formula, symmetry, theory, lowest photon energy with direct absorption coefficient α_dir ≥ 1 μm⁻¹ [eV], theoretical blueshift of the absorption onset from the bandgap [eV], lowest photon energy with direct absorption coefficient α_dir ≥ 10 μm⁻¹ [eV], direct absorption coefficient at 589 nm [per μm], "ideal solar cell efficiency η (thickness L = 0.5 μm, direct absorption) [%]"
Ba2LaV3O11, P21/c, r2SCAN shifted to the HSE06 gap, 5.17, 0.04, 5.27, 0.00, 0.0
rhombohedral MgMnTe2, "R3m, rhombohedral", r2SCAN+rVV10 shifted to the HSE06 gap, 3.36, 0.34, 3.60, 0.00, 1.8
PtTiF6, C2/m, r2SCAN+rVV10 shifted to the HSE06 gap, 3.32, 0.20, 3.66, 0.00, 2.2
orthorhombic C3H10N2O5, "Pna21, orthorhombic", r2SCAN+rVV10 shifted to the HSE06 gap, 5.89, 0.07, 6.17, 0.00, 0.0
monoclinic BaAsS3, "P21/c, monoclinic", r2SCAN+rVV10 shifted to the HSE06 gap, 3.35, 0.09, 3.40, 0.00, 1.9
TlHCO2, Pnna, r2SCAN shifted to the HSE06 gap, 4.43, 0.01, 4.75, 0.00, 0.0
monoclinic Na3YI6, "C2, monoclinic", r2SCAN+rVV10 shifted to the HSE06 gap, 4.45, 0.21, 4.58, 0.00, 0.0
triclinic C13HF9N2, "P-1, triclinic", r2SCAN+rVV10 shifted to the HSE06 gap, 4.00, 0.01, 4.00, 0.00, 0.0
Cs5NaBr6, C2/m, r2SCAN+rVV10 shifted to the HSE06 gap, 5.39, 0.03, 6.01, 0.00, 0.0
C16H19OP, Pc, r2SCAN+rVV10 shifted to the HSE06 gap, 5.06, 0.09, 5.07, 0.00, 0.0
monoclinic C8H7BrO, "Cc, monoclinic", r2SCAN+rVV10 shifted to the HSE06 gap, 4.29, 0.00, 4.29, 0.00, 0.0
monoclinic Rb3KSb2O5, "Cm, monoclinic", r2SCAN shifted to the HSE06 gap, 4.09, 0.02, 4.24, 0.00, 0.0
trigonal LiAgBr2, "P3m1, trigonal", r2SCAN+rVV10 shifted to the HSE06 gap, 3.48, 0.04, 5.63, 0.00, 1.3
orthorhombic U2O(PO4)2, "Cmce, orthorhombic", r2SCAN+U shifted to the HSE06 gap, 3.62, 0.07, 5.96, 0.00, 0.7
orthorhombic C8H6O5Zn, "Pca21, orthorhombic", r2SCAN+rVV10 shifted to the HSE06 gap, 4.66, 0.00, 4.77, 0.00, 0.0
orthorhombic Rb2LiGeBr5, "Cmc21, orthorhombic", r2SCAN+rVV10 shifted to the HSE06 gap, 3.57, 0.32, 4.36, 0.00, 0.9